Computed values

With rVV10, we obtain for Na3Ca3AsSb2 in P-62m a conventional cell volume of 249.5 Å³ and a number of formula units Z of 1. Calculations on LiAgF2 in R-3m with RPBE yield a conventional cell volume (hexagonal axes) of 164.7 Å³ and a number of atoms in the cell of 12. With r²SCAN, we obtain for GaAlO2 in R-3m a conventional cell volume (hexagonal axes) of 123.6 Å³, a number of formula units Z of 3 and a volume per atom of 10.30 Å³. With r²SCAN, we obtain for Li2As in P-62c a conventional cell volume of 280.6 Å³ and a number of atoms in the cell of 18. With PET-OMat-S (machine-learned potential), we obtain for MgHg2STe2 in P3m1 a conventional cell volume (Z = 1) of 192.9 Å³. Calculations on RhCuAl3 in P-3m1 with SevenNet-l3i5 (machine-learned potential) yield a conventional cell volume (Z = 2) of 154.5 Å³. Calculations on NaTlSe2 in I-42d with r²SCAN yield a conventional cell volume of 512.0 Å³ and a number of formula units Z of 4. Calculations on MgCu2GeTe3Se in Cm with r²SCAN yield a conventional cell volume (16 atoms) of 430.3 Å³. Calculations on InGa4Sb5 in R3m with PET-OMat-S (machine-learned potential) yield a conventional cell volume (hexagonal axes, 30 atoms) of 939.6 Å³. Calculations on V5Pd7 in C2/m with PET-OMat-S (machine-learned potential) yield a conventional cell volume (Z = 2) of 344.8 Å³ and a volume per atom of 14.37 Å³. With GGA-PBEsol, we obtain for BaZnF5 in C2/c a conventional cell volume (Z = 4) of 489.1 Å³ and a volume per atom of 17.47 Å³. With LDA, we obtain for IrOCl in P3m1 (remark: doubtful: it relaxed to a cell whose proportions differ from the given one's by over 8%) a conventional cell volume (3 atoms) of 40.69 Å³ and a volume per atom of 13.56 Å³. With GGA-PBEsol, we obtain for CrSnO2 in P63/mmc a conventional cell volume (Z = 2) of 104.9 Å³. Calculations on half-Heusler HfRhBi with r²SCAN yield a conventional cell volume of 258.7 Å³ and a number of atoms in the cell of 12. With r²SCAN, we obtain for Mo3Te4 in R-3 a conventional cell volume (hexagonal axes, Z = 6) of 1110 Å³. With rev-vdW-DF2, we obtain for Ge2Bi2Te5 in R3m a conventional cell volume (hexagonal axes, 27 atoms) of 859.2 Å³. Calculations on LiYI4 in P2/m with PET-MAD-S 1.6+D3(BJ) (machine-learned potential) yield a conventional cell volume of 217.8 Å³ and a number of formula units Z of 1. With PET-OMAD-S (machine-learned potential), we obtain for VGeSi in I4mm a conventional cell volume (Z = 2) of 80.11 Å³. With PET-MAD-S 1.6 (machine-learned potential), we obtain for Hf2TiN3 in Immm a conventional cell volume of 132.0 Å³, a number of atoms in the cell of 12 and a volume per atom of 11.00 Å³. With GGA-PBEsol, we obtain for PtAl4 in Ccce a conventional cell volume of 347.9 Å³ and a number of formula units Z of 4. With GGA-PBEsol, we obtain for BaSrO4 in Pmmm a conventional cell volume of 98.98 Å³ and a number of atoms in the cell of 6. Calculations on K3SbSe3 in P213 with r2SCAN+rVV10 yield a conventional cell volume (Z = 4) of 915.9 Å³ and a volume per atom of 32.71 Å³. Calculations on ZnBe2N2 in P42/nmc with r²SCAN yield a conventional cell volume (Z = 2) of 84.00 Å³. Calculations on Sr2GePtO6 in Fm-3m with PET-OMAD-S (machine-learned potential) yield a conventional cell volume (40 atoms) of 469.2 Å³. With r2SCAN+rVV10, we obtain for CsY12Bi9Te6 in P-31m a conventional cell volume of 1030 Å³ and a number of formula units Z of 1. With r²SCAN, we obtain for Ti2CrN in R-3m a conventional cell volume (hexagonal axes, Z = 3) of 152.9 Å³. Calculations on FrCoP in C2/m with r2SCAN+rVV10 yield a conventional cell volume of 369.4 Å³ and a number of formula units Z of 4. Calculations on Mn2FeNi in Pmm2 with SG4 yield a conventional cell volume (Z = 1) of 40.72 Å³. With HSE06+D3, we obtain for Cd2GeS4 in I-42m a conventional cell volume (Z = 2) of 337.4 Å³ and a volume per atom of 24.10 Å³. Calculations on ScSF in P63/mmc with r²SCAN yield a conventional cell volume (6 atoms) of 87.41 Å³ and a volume per atom of 14.57 Å³. Calculations on CdLaAg2 in R-3m with GGA-PBEsol yield a conventional cell volume (hexagonal axes, 12 atoms) of 273.5 Å³. Calculations on KBaBiO4 in I4mm with r²SCAN yield a conventional cell volume (Z = 2) of 240.2 Å³.